## MgZnSi2Sb3P [P1, no. 1]
N12 results
unit-cell volume: 204.3 Å³
number of formula units Z: 1

## marcasite-type RuTe2 [Pnnm, no. 58]
GGA-PBEsol results
unit-cell volume (Z = 2): 135.0 Å³
volume per atom: 22.50 Å³

## AuCuNiSn [Pmn21]
GGA-PBE results
unit-cell volume: 124.4 Å³
number of formula units Z: 2
volume per atom: 15.55 Å³

## ZnSiN2 [P-6m2, no. 187]
PBE+D3(BJ) results
unit-cell volume: 46.10 Å³
number of atoms in the cell: 4

## MoN [P63/mmc, no. 194]
PET-OMAD-S (machine-learned potential) results
unit-cell volume: 78.50 Å³
number of formula units Z: 4

## VW3 [Immm, no. 71]
GGA-PBEsol results
unit-cell volume: 119.9 Å³
number of atoms in the cell: 8

## rosiaite (PbSb2O6)
r²SCAN results
unit-cell volume (9 atoms): 132.5 Å³

## 2H-VTe2
LDA results
unit-cell volume (6 atoms): 142.5 Å³

## Sc2Co3Ga [P63/mmc, no. 194]
GGA-PBEsol results
unit-cell volume: 163.0 Å³
number of atoms in the cell: 12
volume per atom: 13.58 Å³

## 4H-Ag [P63/mmc]
PET-OMat-S (machine-learned potential) results
unit-cell volume (4 atoms): 71.33 Å³

## type-II clathrate Ge [Fd-3m]
r²SCAN results
unit-cell volume: 3546 Å³
number of atoms in the cell: 136

## LaNiAl [P-62m, no. 189]
GGA-PBE results
unit-cell volume (Z = 3): 182.5 Å³

## Sn3Pb [I-42d, no. 122]
MACE-MPA-0 (machine-learned potential) results
unit-cell volume (Z = 4): 476.4 Å³

## TiNiCuAl [F-43m]
HSE06 results
unit-cell volume: 207.2 Å³
number of formula units Z: 4
volume per atom: 12.95 Å³

## Pb2CdSnTe4 [P4/mmm]
PET-OMat-S (machine-learned potential) results
unit-cell volume: 266.8 Å³
number of formula units Z: 1

## hexagonal K3Sb
PET-OMAD-S (machine-learned potential) results
unit-cell volume: 333.3 Å³
number of formula units Z: 2

## KTlAl2O4 [P21]
r²SCAN results
unit-cell volume (16 atoms): 233.9 Å³

## Ge2Si2C [Cm, no. 8]
GGA-PBEsol results
unit-cell volume (Z = 4): 333.8 Å³

## InB2P3 [P3m1, no. 156]
HSE06 results
unit-cell volume: 95.10 Å³
number of formula units Z: 1
volume per atom: 15.85 Å³

## YBe2Al3 [P6/mmm, no. 191]
r²SCAN results
unit-cell volume: 95.10 Å³
number of atoms in the cell: 6

## ScTiN [P-6m2, no. 187]
PET-OMat-S (machine-learned potential) results
unit-cell volume: 84.65 Å³
number of formula units Z: 2
volume per atom: 14.11 Å³

## NaFeO2 [R-3m, no. 166]
PET-OMat-S (machine-learned potential) results
unit-cell volume (hexagonal axes, Z = 3): 131.7 Å³

## W4GaGeC2 [P-6m2, no. 187]
r²SCAN results
unit-cell volume: 106.7 Å³
number of atoms in the cell: 8

## Rb3Hg2MnCl9 [P-3m1, no. 164]
r2SCAN+U+rVV10 results
unit-cell volume: 415.2 Å³
number of formula units Z: 1
volume per atom: 27.68 Å³

## HfNbCN [R3m, no. 160]
GGA-PBEsol results
unit-cell volume (hexagonal axes): 135.0 Å³
number of formula units Z: 3

## rosiaite-type CaSb2O6
MACE-MPA-0 (machine-learned potential) results
unit-cell volume (9 atoms): 125.0 Å³

## Pd2Cu7 [P-31m, no. 162]
MACE-MPA-0 (machine-learned potential) results
unit-cell volume (9 atoms): 116.1 Å³
volume per atom: 12.90 Å³

## AuCuSn2 [Pnnm, no. 58]
GGA-PBE results
unit-cell volume: 173.2 Å³
number of formula units Z: 2

## zincblende InP [F-43m, no. 216]
PET-OMat-S (machine-learned potential) results
unit-cell volume (8 atoms): 211.6 Å³

## Be3CdS4 [P-43m, no. 215]
PET-OMat-S (machine-learned potential) results
unit-cell volume: 136.9 Å³
number of atoms in the cell: 8
volume per atom: 17.12 Å³

## Ta2Pd5RuSi4 [I4/mmm, no. 139]
r²SCAN results
unit-cell volume (Z = 2): 343.5 Å³

## Zr2Ge [I4/mcm, no. 140]
HISS results
unit-cell volume: 237.9 Å³
number of formula units Z: 4
volume per atom: 19.82 Å³